FeSn4 [I4/mmm] by r2SCAN -> Curie–Weiss temperature 73 K
KCdCrCl6 [P-31c, trigonal] by r2SCAN+U+rVV10 -> Curie–Weiss temperature -3.0 K